{"compound": "Pd2GeO6", "space_group": "C2/m", "system": "freestanding sheet, 1-layer", "method": "r2SCAN+D3(BJ)-ATM", "surface ionization potential (IP) [eV]": 8.3}